We ran r2SCAN+SOC on Cd2Cs3KSn2 (Pm) and found that its valence-band spin splitting is 16 meV, its spin-splitting coefficient α_VB is 0.11 eV Å, its spin splitting of the conduction band is 0.00 meV and its conduction-band spin-splitting constant α is 0.10 eV Å.
We ran r2SCAN+SOC on NaSi (C2/c) and found that its valence-band spin splitting is 0.00 meV, its spin-splitting coefficient α_VB is 0.00 eV Å, its spin splitting of the conduction band is 0.00 meV and its conduction-band spin-splitting constant α is 0.00 eV Å.
When Cd2CsK3Pb2 (Pm) is calculated with r2SCAN+SOC, the valence-band spin splitting is 44 meV, the spin splitting of the conduction band is 81 meV and the conduction-band spin-splitting constant α is 1.2 eV Å.
We ran r2SCAN+SOC on BrCaCsI2 (P4/mmm) and found that its valence-band spin splitting is 0.00 meV, its spin-splitting coefficient α_VB is 0.00 eV Å, its spin splitting of the conduction band is 0.00 meV and its conduction-band spin-splitting constant α is 0.00 eV Å.
We ran r2SCAN+SOC on O6Sb2Sr (P63/mcm) and found that its valence-band spin splitting is 0.00 meV, its spin-splitting coefficient α_VB is 0.00 eV Å, its spin splitting of the conduction band is 0.00 meV and its conduction-band spin-splitting constant α is 0.00 eV Å.
We ran r2SCAN+SOC on (XeF2)(N2O4) (P-1) and found that its valence-band spin splitting is 0.00 meV, its spin-splitting coefficient α_VB is 0.00 eV Å, its spin splitting of the conduction band is 0.00 meV and its conduction-band spin-splitting constant α is 0.00 eV Å.
We ran r2SCAN+SOC on Ba4F14Zn3 (P-62m) and found that its valence-band spin splitting is 0.00 meV and its spin splitting of the conduction band is 0.00 meV.
When Ca6S5 (C2/m) is calculated with r2SCAN+SOC, the valence-band spin splitting is 0.00 meV, the spin-splitting coefficient α_VB is 0.00 eV Å, the spin splitting of the conduction band is 0.00 meV and the conduction-band spin-splitting constant α is 0.00 eV Å.
When RaAl(BO3)F2 (P63/m) is calculated with r2SCAN+SOC, the valence-band spin splitting is 0.00 meV, the spin-splitting coefficient α_VB is 0.00 eV Å, the spin splitting of the conduction band is 0.00 meV and the conduction-band spin-splitting constant α is 0.00 eV Å.
We ran r2SCAN+SOC on CdSSeZn (P3m1) and found that its valence-band spin splitting is 0.00 meV and its spin splitting of the conduction band is 0.00 meV.
We ran r2SCAN+SOC on As5AuCa8 (I-4) and found that its valence-band spin splitting is 0.00 meV and its spin splitting of the conduction band is 410 meV.
We ran r2SCAN+SOC on As3Cs6In (P21/m) and found that its valence-band spin splitting is 0.00 meV, its spin-splitting coefficient α_VB is 0.00 eV Å, its spin splitting of the conduction band is 0.00 meV and its conduction-band spin-splitting constant α is 0.00 eV Å.
We ran r2SCAN+SOC on K2TlVO4 (Pmmn) and found that its valence-band spin splitting is 0.00 meV, its spin-splitting coefficient α_VB is 0.00 eV Å, its spin splitting of the conduction band is 0.00 meV and its conduction-band spin-splitting constant α is 0.00 eV Å.
When F8LaNa2Tl (Pmmm) is calculated with r2SCAN+SOC, the valence-band spin splitting is 0.00 meV, the spin-splitting coefficient α_VB is 0.00 eV Å, the spin splitting of the conduction band is 0.00 meV and the conduction-band spin-splitting constant α is 0.00 eV Å.
When Li2N2Zr (P-3m1) is calculated with r2SCAN+SOC, the valence-band spin splitting is 0.00 meV, the spin-splitting coefficient α_VB is 0.00 eV Å, the spin splitting of the conduction band is 0.00 meV and the conduction-band spin-splitting constant α is 0.00 eV Å.
When Ga2TeS2 (Cc) is calculated with r2SCAN+SOC, the valence-band spin splitting is 65 meV, the spin splitting of the conduction band is 30 meV and the conduction-band spin-splitting constant α is 0.75 eV Å.
When Al2Ge2O7 (C2/c) is calculated with r2SCAN+SOC, the valence-band spin splitting is 0.00 meV, the spin-splitting coefficient α_VB is 0.00 eV Å, the spin splitting of the conduction band is 0.00 meV and the conduction-band spin-splitting constant α is 0.00 eV Å.
When Al2GeSe4 (Cccm) is calculated with r2SCAN+SOC, the valence-band spin splitting is 0.00 meV, the spin-splitting coefficient α_VB is 0.00 eV Å, the spin splitting of the conduction band is 0.00 meV and the conduction-band spin-splitting constant α is 0.00 eV Å.
When KNa3FeH6 (R-3m) is calculated with r2SCAN+SOC, the valence-band spin splitting is 0.00 meV, the spin-splitting coefficient α_VB is 0.00 eV Å, the spin splitting of the conduction band is 0.00 meV and the conduction-band spin-splitting constant α is 0.00 eV Å.
When C12H11NO3 (Pc) is calculated with r2SCAN+SOC, the valence-band spin splitting is 1 meV and the spin splitting of the conduction band is 0.00 meV.
We ran r2SCAN+SOC on C14H7N4O12Rb (P-1) and found that its valence-band spin splitting is 0.00 meV, its spin-splitting coefficient α_VB is 0.00 eV Å, its spin splitting of the conduction band is 0.00 meV and its conduction-band spin-splitting constant α is 0.00 eV Å.
When Ba2AgO2F (R-3m) is calculated with r2SCAN+SOC, the valence-band spin splitting is 0.00 meV, the spin-splitting coefficient α_VB is 0.00 eV Å, the spin splitting of the conduction band is 0.00 meV and the conduction-band spin-splitting constant α is 0.00 eV Å.
We ran r2SCAN+SOC on AsCaSbSrZn (Cmc21) and found that its valence-band spin splitting is 4 meV, its spin-splitting coefficient α_VB is 0.23 eV Å, its spin splitting of the conduction band is 7 meV and its conduction-band spin-splitting constant α is 0.46 eV Å.
When CoGa2IO8 (Cmmm) is calculated with r2SCAN+SOC, the valence-band spin splitting is 0.00 meV, the spin-splitting coefficient α_VB is 0.00 eV Å, the spin splitting of the conduction band is 0.00 meV and the conduction-band spin-splitting constant α is 0.00 eV Å.